Simulation summary

| Crystal | Space group | System | Method | Result |
|---|---|---|---|---|
| tetragonal Mg2HfZn3 | #123 | - | r2SCAN meta-GGA | elastic constant (C11) 110 GPa; elastic constant (C12) 65.4 GPa; elastic constant (C13) 54.2 GPa; elastic constant (C33) 102 GPa; elastic constant (C44) 73.5 GPa; elastic constant (C66) 61.8 GPa |
| pseudowollastonite-type SrSiO3 | - | - | r2SCAN meta-GGA | lattice thermal conductivity along a at 300 K by the Boltzmann equation in r2SCAN 2.66 W/(m K); lattice thermal conductivity along b at 300 K by the Boltzmann equation in r2SCAN 2.66 W/(m K); lattice thermal conductivity along c at 300 K by the Boltzmann equation in r2SCAN 3.39 W/(m K); free path beyond which half of the heat is carried at 300 K by the Boltzmann equation in r2SCAN 31.9 nm; mean lattice thermal conductivity with one isotope of each element at 300 K by the Boltzmann equation in r2SCAN 3.00 W/(m K); share of the heat-carrying phonons' scattering that is by four-phonon collisions at 300 K by the Boltzmann equation in r2SCAN 7.6 % |
| trigonal TlMgPuCl6 | #163 | - | r2SCAN+rVV10 | distance to the next valence band of its spin 0.00 eV; distance to the valence top of the other spin 1.50 eV |
| tetragonal CaMn(SeO4)2 | #119 | - | r2SCAN+U | mean phonon frequency (Ca) 236 cm-1; mean phonon frequency (Mn) 134 cm-1; mean phonon frequency (Se) 340 cm-1; mean phonon frequency (O) 440 cm-1 |
| orthorhombic ordered Cs0.5Na2.5Au | #71 | - | HSE06 hybrid DFT | calculated band gap with spin-orbit coupling 0.00 eV |
| orthorhombic La2GeSi2 | #63 | - | r2SCAN+rVV10 | shear modulus 41 GPa; Young's modulus 103 GPa |
| monoclinic AsSF | #11 | chlorine substituting for sulfur | r2SCAN+rVV10 with HSE06 band edges | transition level above valence band (+1/0) 1.26 eV; transition level below conduction band (+1/0) 2.19 eV; transition level above valence band (0/-1) 2.15 eV; transition level below conduction band (0/-1) 1.30 eV |
| monoclinic Rb2SiSe2S | #12 | - | r2SCAN+rVV10 | field gradient Vzz (Si) -2.86 ×10²¹ V/m²; field gradient's asymmetry (Si) 0.79; field gradient Vzz (S) -12.4 ×10²¹ V/m²; field gradient's asymmetry (S) 0.53; quadrupole coupling size (S) 20.8 MHz; highest NQR line (S) 10.9 MHz |